crystal, space group, theory, result
Y2PdPt3Ge4, No. 115, r2SCAN, E_hull 4 meV per atom; crystal binding energy relative to isolated atoms 5.42 eV/atom; DOS at EF 0.49 per eV per atom; γ_band 11.4 mJ/(mol K²); density 10.47 g cm⁻³; formation energy with SOC -0.915 eV/atom
Bi6SnSe10, No. 166, r2SCAN+rVV10, phonon entropy at 50 K 144 J/(mol K); phonon entropy at 100 K 348 J/(mol K); phonon entropy at 200 K 612 J/(mol K); phonon entropy at 298 K 775 J/(mol K); phonon entropy at 600 K 1068 J/(mol K); phonon entropy at 1000 K 1284 J/(mol K)
YSc3Ru2, No. 123, r2SCAN, E_hull 54 meV per atom; crystal binding energy relative to isolated atoms 5.22 eV/atom; DOS at EF 0.73 per eV per atom; γ_band 10.32 mJ/(mol K²); density 5.75 g cm⁻³
cubic NiP2, Pa-3, PBEsol+DMFT, electronic specific heat coefficient 1.014 mJ/(mol K²)
IrPtSn2, No. 164, r2SCAN, E_hull 0.0 meV per atom; crystal binding energy relative to isolated atoms 5.28 eV/atom; DOS at EF 0.37 per eV per atom; γ_band 3.48 mJ/(mol K²); density 13.07 g cm⁻³; formation energy with SOC -0.415 eV/atom
Si53C, No. 216, "r2SCAN, harmonic, at constant volume", isochoric heat capacity at 298 K from r2SCAN harmonic lattice dynamics 1053 J/(mol K)
Fe2RhSe4, No. 12, r2SCAN+rVV10, E_hull 99 meV per atom; crystal binding energy relative to isolated atoms 4.13 eV/atom; DOS at EF 0.42 per eV per atom; γ_band 6.93 mJ/(mol K²); density 6.48 g cm⁻³
NaDyPd6O8, Pm-3, r2SCAN, Cv(50 K) 53 J/(mol K); Cv(100 K) 146 J/(mol K); Cv(200 K) 259 J/(mol K); Cv(298 K) 318 J/(mol K); Cv(600 K) 374 J/(mol K); Cv(1000 K) 390 J/(mol K)